Simulation summary

AuInAg2 intermetallic (P4/mmm) by hybrid DFT (HSE06) -> DOS near EF (about ±0.2 eV) 0.237 states/eV per atom
hafnium telluride (Hf3Te2) (I4/mmm), +1.2% equibiaxial strain in (001) by r2SCAN+D3(BJ) -> DOS near EF (about ±0.2 eV) 0.439 states/eV per atom, E_strained − E_unstrained 5.095 meV/atom, average in-plane normal stress (+ tensile, − compressive) 2.565 GPa
HfNi4Zn (F-43m) by DFT-LDA -> DOS near EF (about ±0.2 eV) 0.684 states/eV per atom
delafossite PdCoO2 (R-3m), -0.8% equibiaxial strain in (10-10) by OFR2 -> DOS near EF (about ±0.2 eV) 0.137 states/eV per atom
TiIr intermetallic (Cmmm) by hybrid DFT (HSE06) -> DOS near EF (about ±0.2 eV) 0.324 states/eV per atom, mean carrier speed at the Fermi energy 3.983 10⁵ m/s, G_VRH 89.13 GPa, polycrystalline Young's modulus (Hill) 239.2 GPa, Hill-averaged Poisson ratio 0.342, polycrystalline longitudinal sound velocity 5.235 km s⁻¹
yttrium hafnium nitride (Y2Hf2N3) (C2/m), (0 0 1) surface, thickness t = 16.4 Å by DFT (r2SCAN) -> DOS near EF (about ±0.2 eV) 0.418 states/eV per atom
niobium cobalt selenide (NbCoSe2) (P-4m2), (001)-plane biaxial strain: +3.6%, cell clamped out of plane by DFT-LDA -> DOS near EF (about ±0.2 eV) 0.867 states/eV per atom, mean carrier speed at the Fermi energy 1.533 10⁵ m/s, spin polarisation near the Fermi level 2.03 %, largest local magnetic moment (spin contribution) 0.398 Bohr magnetons, MAE (positive for easy axis) -0.021 meV/atom, uniaxial magnetocrystalline anisotropy constant Ku (positive for easy axis) -0.160 MJ/m³
MgCaPt2Al2 intermetallic (P-3m1) by mBEEF -> DOS near EF (about ±0.2 eV) 0.387 states/eV per atom
CuSn2Bi (P21/m), on the lattice of AgSn2Bi by DFT (r2SCAN) -> DOS near EF (about ±0.2 eV) 0.511 states/eV per atom
ZrP (P63/mmc), on the lattice of NpP by TM -> DOS near EF (about ±0.2 eV) 0.555 states/eV per atom, mean carrier speed at the Fermi energy 4.348 10⁵ m/s
titanium silver boride (Ti2AgB2) (Cmmm) by AM05 -> DOS near EF (about ±0.2 eV) 0.511 states/eV per atom
L12 TiPt3, pressurized to 8 GPa by DFT (PBEsol) -> DOS near EF (about ±0.2 eV) 0.419 states/eV per atom, mean carrier speed at the Fermi energy 2.668 10⁵ m/s
MgLaNi2Ga2 intermetallic (P-3m1), (11-20) surface, thickness t = 6.3 Å by HSE12s -> DOS near EF (about ±0.2 eV) 0.703 states/eV per atom
CaAgGaAl2 (I4mm) by hybrid DFT (HSE06) -> DOS near EF (about ±0.2 eV) 0.283 states/eV per atom
zirconium palladium cobalt silicide (ZrPd2CoSi4) (Pm) by DFT (r2SCAN) -> DOS near EF (about ±0.2 eV) 0.353 states/eV per atom
Ta2Pt3 (I4/mmm) by DFT (r2SCAN) -> DOS near EF (about ±0.2 eV) 0.524 states/eV per atom, G_VRH 102.0 GPa, polycrystalline Young's modulus (Hill) 270.0 GPa, single-crystal elastic constant C11 436.7 GPa, single-crystal elastic constant C12 127.8 GPa, single-crystal elastic constant C13 192.3 GPa
Ce2O2S (P-3m1) by DFT (PBEsol) -> DOS near EF (about ±0.2 eV) 2.086 states/eV per atom, spin polarisation near the Fermi level 84.29 %, largest local magnetic moment (spin contribution) 0.849 Bohr magnetons
NbAgCo3Ni intermetallic (R3m), +1.5% equibiaxial strain in (0001) by WC -> DOS near EF (about ±0.2 eV) 1.098 states/eV per atom, spin polarisation near the Fermi level -46.55 %, largest local magnetic moment (spin contribution) 1.044 Bohr magnetons
Pt (R-3m), +1% equibiaxial strain in (0001) by MS2 -> DOS near EF (about ±0.2 eV) 1.866 states/eV per atom, mean carrier speed at the Fermi energy 3.407 10⁵ m/s
silver calcium antimonide (Ag4CaSb2) (R-3m) by hybrid DFT (HSE06) -> DOS near EF (about ±0.2 eV) 0.120 states/eV per atom
SbB3P3As (Cm) by LAK -> DOS near EF (about ±0.2 eV) 0.139 states/eV per atom
GdIr intermetallic (P63/mmc) by DFT (r2SCAN) -> DOS near EF (about ±0.2 eV) 0.646 states/eV per atom, mean carrier speed at the Fermi energy 4.286 10⁵ m/s, spin polarisation near the Fermi level 35.49 %, largest local magnetic moment (spin contribution) 6.863 Bohr magnetons
D022-Mn3Ga (I4/mmm), -2% uniaxial strain along [001] by r2SCAN+rVV10 -> DOS near EF (about ±0.2 eV) 0.522 states/eV per atom, mean carrier speed at the Fermi energy 3.338 10⁵ m/s, spin polarisation near the Fermi level -67.01 %, largest local magnetic moment (spin contribution) 3.680 Bohr magnetons, E_strained − E_unstrained 2.099 meV/atom, σ (uniaxial, tension positive) -2.492 GPa [experimental value: unstrained Mn3Ga (D0_22, I4/mmm): ordered moment 3.29 μB (for Mn, 2b site, total magnitude, tilted 21 deg from c-axis, neutron diffraction)]
potassium samarium selenide (KSmSe2) (R-3m) by v2-sregTM -> DOS near EF (about ±0.2 eV) 1.058 states/eV per atom, mean carrier speed at the Fermi energy 0.638 10⁵ m/s, spin polarisation near the Fermi level 99.98 %, largest local magnetic moment (spin contribution) 5.072 Bohr magnetons